Computed values

crystal, symmetry, functional, remark, total magnetic moment [μB per formula unit]
HoLuTcH6, F-43m, r²SCAN, 4f moments left out; the magnetic order is undecided, 0.65
WFe2Ni, P4/mmm, r²SCAN, -, 2.03